When Al1 Ba2 O5 Sc1 (Imma, No. 74) is calculated with DFT (r2SCAN), the conventional cell volume (36 atoms) is 535.4 Å³ and the volume per atom is 14.87 Å³.
We ran AM05 on Hg3 Se5 Te1 Zn3 (P3m1, No. 156) and found that its conventional cell volume (12 atoms) is 321.2 Å³ and its volume per atom is 26.76 Å³.
We ran hybrid DFT (HSE06) on Mo1 Ti4 V1 (Amm2, No. 38) and found that its conventional cell volume is 193.5 Å³ and its number of atoms in the cell is 12.
We ran r2SCAN+rVV10 on Ag2 As2 V1 (C2/m, No. 12) and found that its conventional cell volume (60 atoms) is 994.2 Å³.
We ran EAM (force field) on Al1 Mg2 Pd2 (C2/m, No. 12) (remark: doubtful: it relaxed to a cell whose proportions differ from the given one's by over 8%) and found that its conventional cell volume is 191.8 Å³, its number of formula units Z is 2 and its volume per atom is 19.18 Å³.
We ran SevenNet-0 (machine-learned potential) on B1 Ga4 Sb5 (R3m, No. 160) and found that its conventional cell volume (hexagonal axes, 30 atoms) is 815.2 Å³ and its volume per atom is 27.17 Å³.
We ran HSE06+D3 on C7H6N2 (P2_1, No. 4) and found that its conventional cell volume is 286.2 Å³, its number of formula units Z is 2 and its volume per atom is 9.541 Å³.
We ran vdW-DF3-opt2 on Fe2 Hf4 Pd1 Pt1 Sb4 (I-4, No. 82) and found that its conventional cell volume is 475.2 Å³ and its number of formula units Z is 2.